DFT results

Crystal & Space group & Method & Cell volume V [Å³] & Number of formula units Z \\
\hline
NiCuIn3 & P3m1 & DFT-PBE & 95.20 & 1 \\